Calculated properties

| compound | space group | case | functional | remark | result |
|---|---|---|---|---|---|
| Ir4SiGe | #31 | +5.4% shear strain between [100] and [001] | GGA-PBEsol | - | DOS within ~0.4 eV of EF 0.514 states/eV per atom; strain-induced change in total energy 14.05 meV atom⁻¹; shearing stress (τ) 6.008 GPa |
| HfZrO | Cmmm | - | r²SCAN | - | DOS within ~0.4 eV of EF 0.469 states/eV per atom; excess enthalpy over a mechanical mixture of P42/mnm Zr2O and P42/mnm Hf2O 1.657 meV atom⁻¹ |
| MnCoB | #69 | - | GGA-PBEsol | - | DOS within ~0.4 eV of EF 0.931 states/eV per atom; spin polarization ratio near the Fermi energy 5.34 %; frequency of the highest optical mode at Γ in the computed cell 599.2 1/cm; maximum local spin moment 1.088 μ_B |
| Zn3LaSi | #107 | neutral Zn-on-Si antisite (Zn_Si), 25-atom cell | r²SCAN | - | DOS within ~0.4 eV of EF 0.339 states/eV per atom |
| V2WNbS8 | #25 | neutral native Nb interstitial (Nb_i), 24-atom cell | vdW-DF-cx | - | DOS within ~0.4 eV of EF 0.318 states/eV per atom; net μ_spin per cell 0.001 μ_B; maximum local spin moment 0.002 μ_B |
| Co10SiGe | Imm2 | - | GGA-PBEsol | doubtful: it relaxed to a cell whose proportions differ from the given one's by over 8% | DOS within ~0.4 eV of EF 1.207 states/eV per atom; spin polarization ratio near the Fermi energy -48.64 %; Voigt–Reuss–Hill shear modulus 92.24 GPa; polycrystalline Young's modulus (Hill) 243.7 GPa; frequency of the highest optical mode at Γ in the computed cell 344.7 1/cm; maximum local spin moment 1.349 μ_B |
| Ir6Zn3ZrAl2 | Immm | +0.75% biaxial strain in the (100) plane | r2SCAN+SOC | - | DOS within ~0.4 eV of EF 0.236 states/eV per atom |
| GaInPd4Nb2 | #47 | - | r²SCAN | - | DOS within ~0.4 eV of EF 0.617 states/eV per atom |
| VTa2C3 | #129 | on the lattice of Ta2NbC3 | r2SCAN+SOC | - | DOS within ~0.4 eV of EF 0.442 states/eV per atom |
| Ba2InGa7 | P-4m2 | neutral Ga vacancy (site 4 of 5), 30-atom cell | GGA-PBEsol | - | DOS within ~0.4 eV of EF 0.320 states/eV per atom |
| AlTa2Ti2C3 | #156 | N-on-C substitution (N_C) (site 2 of 6), 4.17% N | GGA-PBEsol | - | DOS within ~0.4 eV of EF 0.279 states/eV per atom |
| SbS2 | #205 | - | rev-vdW-DF2 | - | DOS within ~0.4 eV of EF 0.756 states/eV per atom; ΔE relative to C2/m 244.1 meV atom⁻¹ |
| Ta3Co8Sn | R3m | - | r²SCAN | - | DOS within ~0.4 eV of EF 0.988 states/eV per atom; spin polarization ratio near the Fermi energy -16.01 %; maximum local spin moment 1.489 μ_B |
| Mg3LaRh8 | Cm | neutral Rh vacancy (site 2 of 4), 36-atom cell | GGA-PBEsol | - | DOS within ~0.4 eV of EF 0.914 states/eV per atom |
| La4O | #221 | - | r2SCAN+D3(BJ) | - | DOS within ~0.4 eV of EF 1.054 states/eV per atom |
| ε-FeSi-type nickel monosilicide | - | Be-on-Si substitution (Be_Si), 25% Be | HSE06 | - | DOS within ~0.4 eV of EF 0.239 states/eV per atom |
| Al2ZnNiIr2Zr3 | #8 | Ti-on-Zr substitution (Ti_Zr) (site 1 of 2), 1 in 9 | r2SCAN+SOC | - | DOS within ~0.4 eV of EF 0.540 states/eV per atom |
| AlB2 (aluminium diboride) | #191 | - | r²SCAN | - | DOS within ~0.4 eV of EF 0.116 states/eV per atom |
| LaAgAl4Ge2 | R-3m | - | r²SCAN | - | DOS within ~0.4 eV of EF 0.222 states/eV per atom |
| Sn5Te6 | #12 | - | r2SCAN+SOC | - | DOS within ~0.4 eV of EF 0.471 states/eV per atom |
| Ag2MnSnS4 | I-42m | Pb substituting for Sn, 1 in 4 | AM05 | - | DOS within ~0.4 eV of EF 0.239 states/eV per atom; spin polarization ratio near the Fermi energy 53.74 %; net μ_spin per cell 17.96 μ_B; maximum local spin moment 4.099 μ_B |
| AlCr4N3 | #194 | - | GGA-PBEsol | - | DOS within ~0.4 eV of EF 0.931 states/eV per atom; spin polarization ratio near the Fermi energy 36.22 %; maximum local spin moment 2.125 μ_B |
| V3FeCo4 | I4/mmm | at 5 GPa | r²SCAN | doubtful | DOS within ~0.4 eV of EF 0.911 states/eV per atom; maximum local spin moment 2.320 μ_B |
| Al5Ir4Ta | #123 | Ga-on-Al substitution (Ga_Al) (site 2 of 3), 1 in 20 | HSE06 | - | DOS within ~0.4 eV of EF 0.174 states/eV per atom |
| WNb2TaS8 | #44 | on the lattice of TaNb2WSe8 | r2SCAN-L | - | DOS within ~0.4 eV of EF 0.587 states/eV per atom |
| In4NSb3 | #25 | - | HSEsol | - | DOS within ~0.4 eV of EF 0.094 states/eV per atom |
| PtSbTe | #198 | - | HSE06 | - | DOS within ~0.4 eV of EF 0.383 states/eV per atom |
| AlCo2Si2 | #164 | Sn-on-Al substitution (Sn_Al), 1 in 9 | r²SCAN | - | DOS within ~0.4 eV of EF 0.309 states/eV per atom |
| Bi3Pd2Ba | #166 | neutral H interstitial (H_i), 24-atom cell | GGA-PBEsol | - | DOS within ~0.4 eV of EF 0.400 states/eV per atom |
| VAgSrTe3 | #11 | neutral vanadium-on-Te antisite (next to 1 Ag and 2 V), 24-atom cell | HSE06 | - | DOS within ~0.4 eV of EF 0.033 states/eV per atom; spin polarization ratio near the Fermi energy 79.64 %; net μ_spin per cell 13 μ_B; maximum local spin moment 2.794 μ_B |
| Sn2VHfS8 | #156 | - | MVS | - | DOS within ~0.4 eV of EF 0.239 states/eV per atom; spin polarization ratio near the Fermi energy 84.99 %; maximum local spin moment 1.274 μ_B |
| SnP2 | #205 | - | GGA-PBEsol | - | DOS within ~0.4 eV of EF 0.229 states/eV per atom; Voigt–Reuss–Hill shear modulus 36.16 GPa; polycrystalline Young's modulus (Hill) 93.55 GPa; C11 120.8 GPa; C12 52.97 GPa; C44 37.75 GPa |